{"compound": "Nb3TaHf4N4", "space_group": "I4mm", "method": "DFT-PBEsol", "conventional cell volume [Å³]": 331.7, "number of atoms in the cell": 24}
{"compound": "In4GaB3Al2Sb10", "space_group": "C2", "method": "DFT-PBEsol", "unit-cell volume [Å³]": 1088, "number of formula units Z": 2}